{"compound": "BaSr2Ga2Ge2", "space_group": "Immm", "method": "DFT-r2SCAN", "unit cell volume (Z = 2) [Å³]": 402.4}
{"compound": "Mg4Ti2O3N3", "space_group": "P-3m1", "method": "DFT-r2SCAN", "unit cell volume (12 atoms) [Å³]": 113.9}
{"compound": "rhombohedral ScAlO3", "space_group": "No. 155", "method": "MACE-MPA-0+D3(BJ) (machine-learned potential)", "unit cell volume (hexagonal axes, Z = 6) [Å³]": 303.7, "volume per atom [Å³]": 10.12}
{"compound": "triclinic AgInO(AsO4)", "space_group": "No. 2", "method": "DFT-r2SCAN", "unit cell volume [Å³]": 425.0, "number of atoms in the cell": 32}
{"compound": "BaB6", "space_group": "Pm-3m", "method": "DFT-PBEsol", "unit cell volume [Å³]": 76.69, "number of formula units Z": 1}
{"compound": "tetragonal KGaTe2", "space_group": "No. 140", "method": "PET-OMAD-S (machine-learned potential)", "unit cell volume [Å³]": 492.8, "number of formula units Z": 4}
{"compound": "post-perovskite CaPtO3", "method": "DFT-r2SCAN", "unit cell volume (20 atoms) [Å³]": 228.4}
{"compound": "trigonal Cd3Be3S2Se4", "space_group": "No. 156", "method": "SevenNet-0 (machine-learned potential)", "unit cell volume (Z = 1) [Å³]": 265.1, "volume per atom [Å³]": 22.09}
{"compound": "orthorhombic AgPtAsS2", "space_group": "No. 36", "method": "DFT-r2SCAN", "unit cell volume [Å³]": 387.8, "number of formula units Z": 4}
{"compound": "orthorhombic ordered K0.75Na0.25Cl", "space_group": "No. 65", "method": "DFT-PBEsol", "unit cell volume (16 atoms) [Å³]": 453.4, "volume per atom [Å³]": 28.34}
{"compound": "Zr2PdAu3Al2", "space_group": "P3m1", "method": "MACE-MPA-0 (machine-learned potential)", "unit cell volume [Å³]": 146.7, "number of formula units Z": 1}
{"compound": "cubic BeP2N4", "space_group": "No. 227", "method": "DFT-r2SCAN", "unit cell volume (Z = 8) [Å³]": 423.4}
{"compound": "ScTaGe4", "space_group": "F222", "method": "PET-OMat-S (machine-learned potential)", "unit cell volume [Å³]": 415.0, "number of atoms in the cell": 24, "volume per atom [Å³]": 17.29}
{"compound": "C13H15N3O2S", "space_group": "P-1", "method": "r2SCAN+rVV10", "unit cell volume (Z = 2) [Å³]": 629.7}
{"compound": "monoclinic KCuCO3", "space_group": "No. 12", "method": "DFT-r2SCAN", "unit cell volume [Å³]": 333.6, "number of formula units Z": 4}
{"compound": "NiAl3", "space_group": "R-3m", "method": "EAM (force field)", "remark": "doubtful: it relaxed to a cell whose proportions differ from the given one's by over 8%", "unit cell volume (hexagonal axes, 12 atoms) [Å³]": 169.9, "volume per atom [Å³]": 14.16}
{"compound": "orthorhombic ErB2C", "space_group": "No. 51", "method": "PET-OMat-S (machine-learned potential)", "unit cell volume (Z = 2) [Å³]": 87.27}
{"compound": "rhombohedral Zn3InScO6", "space_group": "No. 160", "method": "r2SCAN+D3(BJ)", "unit cell volume (hexagonal axes) [Å³]": 405.3, "number of atoms in the cell": 33}
{"compound": "B20 CoSi", "method": "DFT-r2SCAN", "unit cell volume (Z = 4) [Å³]": 84.20}
{"compound": "GeSb2Se2Te2", "space_group": "I-4m2", "method": "DFT-PBEsol", "unit cell volume [Å³]": 385.7, "number of formula units Z": 2, "volume per atom [Å³]": 27.55}
{"compound": "monoclinic Co3PdTe4", "space_group": "No. 10", "method": "DFT-PBE", "remark": "doubtful", "unit cell volume [Å³]": 150.0, "number of atoms in the cell": 8, "volume per atom [Å³]": 18.75}
{"compound": "orthorhombic Ga3PAs2", "space_group": "No. 44", "method": "DFT-PBEsol", "unit cell volume (Z = 2) [Å³]": 261.1, "volume per atom [Å³]": 21.76}
{"compound": "tetragonal TaWB", "space_group": "No. 127", "method": "DFT-r2SCAN", "unit cell volume [Å³]": 154.9, "number of formula units Z": 4, "volume per atom [Å³]": 12.91}
{"compound": "tetragonal MnOsAl", "space_group": "No. 129", "method": "DFT-PBEsol", "unit cell volume [Å³]": 74.70, "number of atoms in the cell": 6, "volume per atom [Å³]": 12.45}